Computed values

- monoclinic La₆C₂NS₃ in C2/m, monoclinic: r²SCAN elastic constant (C44) 63.7 GPa, elastic constant (C55) 63.4 GPa, elastic constant (C66) 46.1 GPa, elastic constant (C15) -13.6 GPa, elastic constant (C25) 13.8 GPa, elastic constant (C35) 0.2 GPa
- CaCuAg in P21/c: r²SCAN elastic constant (C46) 2.5 GPa
- Na2Sb2(C2O4)F6 in C2/c: r²SCAN elastic constant (C44) 11.9 GPa, elastic constant (C55) 16.2 GPa, elastic constant (C66) 22.6 GPa, elastic constant (C15) -14.9 GPa, elastic constant (C25) -10.9 GPa, elastic constant (C35) 1.5 GPa
- monoclinic PdRh₂Te₄ in C2/m, monoclinic: r²SCAN elastic constant (C11) 103 GPa, elastic constant (C12) 56.9 GPa, elastic constant (C13) 52.8 GPa, elastic constant (C22) 148 GPa, elastic constant (C23) 75.6 GPa, elastic constant (C33) 122 GPa
- tetragonal CaMg₂BiN in P4/mmm, tetragonal: r²SCAN elastic constant (C11) 131 GPa, elastic constant (C12) 62.0 GPa, elastic constant (C13) 28.8 GPa, elastic constant (C33) 143 GPa, elastic constant (C44) 57.1 GPa, elastic constant (C66) 90.6 GPa
- tetragonal LaIr₂Ga₂ in I4/mmm, tetragonal: r²SCAN elastic constant (C11) 210 GPa, elastic constant (C12) 100 GPa, elastic constant (C13) 87.1 GPa, elastic constant (C33) 184 GPa, elastic constant (C44) 58.1 GPa, elastic constant (C66) 79.0 GPa
- monoclinic Ba₄Au₂O in P2₁/m, monoclinic: r²SCAN (remark: elastically unstable) elastic constant (C11) 39.0 GPa, elastic constant (C12) 13.3 GPa, elastic constant (C13) 19.6 GPa, elastic constant (C22) 19.9 GPa, elastic constant (C23) 13.3 GPa, elastic constant (C33) 43.7 GPa
- MnHfSe4 in P2/m: r2SCAN+rVV10 elastic constant (C44) 9.7 GPa, elastic constant (C55) 9.8 GPa, elastic constant (C66) 42.1 GPa, elastic constant (C15) -4.7 GPa, elastic constant (C25) 3.7 GPa, elastic constant (C35) -0.5 GPa